Computed values

Within HSE, the complex formed by carbon-site phosphorus and a fluorine interstitial in 4H-silicon carbide is found to have a binding energy (positive if they attract) (P_C(+1) + F_i(-1) → P_C–F_i(0)) of 0.69 eV. The complex formed by oxygen-site carbon and silicon-site magnesium in alpha-quartz silica [No. 154] was studied in HSE (remark: C_O–Mg_Si(-4) may not be converged), where its binding energy (positive if they attract) (C_O(-2) + Mg_Si(-2) → C_O–Mg_Si(-4)) equals -3.93 eV. Within HSE, the complex formed by oxygen-site fluorine and magnesium-site scandium in rock-salt magnesium oxide is found to have a binding energy (positive if they attract) (F_O(+1) + Sc_Mg(+1) → F_O–Sc_Mg(+2)) of -0.72 eV, a binding energy (positive if they attract) (F_O(+1) + Sc_Mg(0) → F_O–Sc_Mg(+1)) of 0.02 eV and a binding energy (positive if they attract) (F_O(+1) + Sc_Mg(0) + e⁻ → F_O–Sc_Mg(0)) of 0.18 eV. The complex formed by oxygen-site fluorine and oxygen-site nitrogen in hafnium silicate [No. 141] was studied in PBE0 (remark: the host may rearrange around F_O–N_O(-2); the host may rearrange around F_O(-1)), where its binding energy (positive if they attract) (F_O(-1) + N_O(-1) → F_O–N_O(-2)) equals -0.19 eV. The complex formed by nitrogen-site sulfur and a nitrogen self-interstitial in 2H-aluminum nitride was studied in HSE (remark: the host may rearrange around S_N–N_i(-2)), where its binding energy (positive if they attract) (S_N(+1) + N_i(-3) → S_N–N_i(-2)) equals 1.81 eV. Within PBE0, the complex formed by oxygen-site nitrogen and an oxygen vacancy defect in IGZO [No. 10] (ordered alloy structure) is found to have a binding energy (positive if they attract) (N_O(0) + v_O(+2) → N_O–v_O(+2)) of -0.05 eV, a binding energy (positive if they attract) (N_O(-1) + v_O(+2) → N_O–v_O(+1)) of 1.05 eV and a binding energy (positive if they attract) (N_O(-1) + v_O(0) → N_O–v_O(-1)) of 0.36 eV. The complex formed by a substitutional carbon impurity and a carbon interstitial in diamond cubic silicon was studied in HSE, where its binding energy (positive if they attract) (C_Si(0) + C_i(0) → C_Si–C_i(0)) equals 1.52 eV and its binding energy (positive if they attract) (C_Si(0) + C_i(-1) → C_Si–C_i(-1)) equals 1.42 eV. Within HSE, the complex formed by gallium-site lithium and a fluorine interstitial in alpha-gallium nitride (remark: Li_Ga–F_i(+1) can rearrange into a lower defect; Li_Ga–F_i can rearrange into a lower defect; F_i can rearrange into a lower defect) is found to have a binding energy (positive if they attract) (Fermi level at the valence band's top) of 2.13 eV. The complex formed by hafnium-site calcium and hafnium-site zirconium in monoclinic hafnium oxide [No. 14] was studied in HSE (remark: the host may rearrange around Ca_Hf–Zr_Hf(0); the host may rearrange around Ca_Hf(0)), where its binding energy (positive if they attract) (Fermi level at the host's own trapped hole's level) equals 0.03 eV and its binding energy (positive if they attract) (between neutral defects) equals 0.03 eV. Within HSE, the complex formed by oxygen-site carbon and indium-site molybdenum in c-indium oxide (remark: a level of C_O–Mo_In may be missing) is found to have a binding energy (positive if they attract) (C_O(+2) + Mo_In(+1) → C_O–Mo_In(+3)) of 0.62 eV and a binding energy (positive if they attract) (C_O(+2) + Mo_In(+1) + 2 e⁻ → C_O–Mo_In(+1)) of 2.01 eV. Within PBE0, the complex formed by zirconium-site scandium and zirconium-site silicon in m-zirconia (remark: the host may rearrange around Sc_Zr–Si_Zr(+2); the host may rearrange around Sc_Zr(+1)) is found to have a binding energy (positive if they attract) (Sc_Zr(+1) + Si_Zr(+1) → Sc_Zr–Si_Zr(+2)) of 0.32 eV. The complex formed by boron-site beryllium and a boron vacancy defect in cubic boron nitride was studied in PBE0 (remark: Be_B–v_B(-3) may not be converged; Be_B–v_B can rearrange into a lower defect), where its binding energy (positive if they attract) (Be_B(-1) + v_B(-2) → Be_B–v_B(-3)) equals -1.08 eV. Within r²SCAN, the complex formed by a nitrogen vacancy defect and a silicon vacancy defect in sinoite (disilicon dinitride oxide) (remark: v_N–v_Si can rearrange into a lower defect; v_N can rearrange into a lower defect; a lower state of v_Si(+1) may be missing; v_Si can rearrange into a lower defect) is found to have a binding energy (positive if they attract) (v_N(+1) + v_Si(+1) → v_N–v_Si(+2)) of 2.11 eV. N on Ge's site next to Si on Ge's site in diamond-cubic Ge [Fd-3m] was studied in HSE, where its binding energy (positive if they attract) (N_Ge(+1) + Si_Ge(0) → N_Ge–Si_Ge(+1)) equals 0.11 eV, its binding energy (positive if they attract) (N_Ge(0) + Si_Ge(0) → N_Ge–Si_Ge(0)) equals 0.33 eV and its binding energy (positive if they attract) (N_Ge(-1) + Si_Ge(0) → N_Ge–Si_Ge(-1)) equals 0.40 eV. The complex formed by oxygen-site sulfur and a gallium self-interstitial in beta-gallium oxide [No. 12] was studied in HSE (remark: S_O–Ga_i(+7) may not be converged; S_O(+4) may not be converged; the host may rearrange around S_O(+4)), where its binding energy (positive if they attract) (Fermi level at the host's own trapped hole's level) equals -2.48 eV. Within HSE, C on S's site next to a vacancy of S in 2H-MoS2 [P63/mmc] is found to have a binding energy (positive if they attract) (Fermi level at the valence band's top) of 1.36 eV, a binding energy (positive if they attract) (Fermi level at mid-gap) of 1.27 eV, a binding energy (positive if they attract) (Fermi level at the conduction band's bottom) of 0.60 eV and a binding energy (positive if they attract) (between neutral defects) of 1.36 eV. The complex formed by indium-site silicon and a hydrogen interstitial in zinc-blende indium phosphide [No. 216] was studied in HSE, where its binding energy (positive if they attract) (Fermi level at the valence band's top) equals -0.16 eV, its binding energy (positive if they attract) (Fermi level at mid-gap) equals -0.16 eV, its binding energy (positive if they attract) (Fermi level at the conduction band's bottom) equals 0.95 eV and its binding energy (positive if they attract) (between neutral defects) equals 1.00 eV. Within HSE, the complex formed by titanium-site niobium and a titanium vacancy defect in anatase titanium dioxide [No. 141] (remark: the host may rearrange around Nb_Ti–v_Ti(+2); the host may rearrange around v_Ti(0)) is found to have a binding energy (positive if they attract) (Fermi level at the host's own trapped hole's level) of 0.71 eV. The complex formed by hafnium-site aluminum and hafnium-site scandium in ordered Hf0.5Zr0.5O2 [No. 7] (ordered alloy structure) was studied in HSE, where its binding energy (positive if they attract) (Al_Hf(-1) + Sc_Hf(-1) → Al_Hf–Sc_Hf(-2)) equals -0.08 eV. The complex formed by a sulfur vacancy defect and a sulfur vacancy defect in 2H-tungsten disulfide was studied in r²SCAN (remark: v_S–v_S(-2) has its parts in two layers), where its binding energy (positive if they attract) (v_S(-1) + v_S(-1) → v_S–v_S(-2)) equals -0.06 eV. The complex formed by arsenic-site carbon and arsenic-site carbon in CuAu-I ordered In0.5Ga0.5As (ordered alloy structure) was studied in HSE (remark: the host may rearrange around C_As–C_As(0)), where its binding energy (positive if they attract) (between neutral defects) equals 0.55 eV.